Simulation summary

With DFT-r2SCAN, we obtain for the Gd-Ga compound GdGa2 (space group P6/mmm) a conventional cell volume of 63.81 Å³, a number of formula units Z of 1 and a volume per atom of 21.27 Å³.